Simulation summary

According to r2SCAN, NiAs-type PtSn (P6<sub>3</sub>/mmc) has a unit-cell volume of 81.16 Å³ and a number of atoms in the cell of 4.

According to GFN1-xTB (tight binding), ordered Ga<sub>0.75</sub>Al<sub>0.25</sub>As (Cm) has a unit-cell volume (16 atoms) of 374.5 Å³ and a volume per atom of 23.41 Å³.

According to r2SCAN+rVV10, CuFeBr<sub>2</sub>I<sub>2</sub> (P1) has a unit-cell volume of 187.3 Å³ and a number of formula units Z of 1.

At the HSE06 level, TaZn<sub>3</sub> (P-6m2) shows a unit-cell volume (Z = 1) of 63.98 Å³.

According to r2SCAN, Sc2AlN3 (R3m) has a unit-cell volume (hexagonal axes) of 204.8 Å³ and a number of atoms in the cell of 18.

At the MS-B86bl level, Mg3Sc4Ta (P4/mmm) shows a unit-cell volume of 184.2 Å³ and a number of atoms in the cell of 8.

According to PBEsol, In<sub>2</sub>Al<sub>2</sub>AsBi<sub>3</sub> (P3m1) has a unit-cell volume of 259.1 Å³ and a number of formula units Z of 1.

According to r2SCAN+U, SrMnAsF (P4/nmm) has a unit-cell volume (8 atoms) of 159.5 Å³.

According to r2SCAN, Pb<sub>2</sub>SnSe<sub>3</sub> (P-3m1) has a unit-cell volume of 172.6 Å³ and a number of formula units Z of 1.

According to PBE, K<sub>2</sub>AgNbS<sub>4</sub> (Fddd) has a unit-cell volume of 1856 Å³ and a number of formula units Z of 8.

At the PBE level, BaTa3O6 (R3m) shows a unit-cell volume (hexagonal axes) of 380.9 Å³ and a number of formula units Z of 3.

According to PET-OMAD-S (machine-learned potential), SrIrPdGa<sub>2</sub> (I-4m2) has a unit-cell volume (Z = 2) of 190.2 Å³ and a volume per atom of 19.02 Å³.

According to PBEsol, ZnCdSi<sub>2</sub>As<sub>4</sub> (C2) has a unit-cell volume of 360.9 Å³ and a number of atoms in the cell of 16.

At the r2SCAN level, RbTl2I3 (P-3m1) shows a unit-cell volume (Z = 1) of 239.8 Å³ and a volume per atom of 39.96 Å³.

At the r2SCAN+rVV10 level, MnTa<sub>3</sub>Se<sub>8</sub> (Imm2) shows a unit-cell volume (Z = 2) of 519.6 Å³.

At the PET-OMat-S (machine-learned potential) level, PdPt2 (P-3m1) shows a unit-cell volume (3 atoms) of 46.38 Å³ and a volume per atom of 15.46 Å³.